DFT results

Calculations on CrMn2SiC (Cmcm) with PBEsol yield a volume of the conventional unit cell (Z = 4) of 201.4 Å³.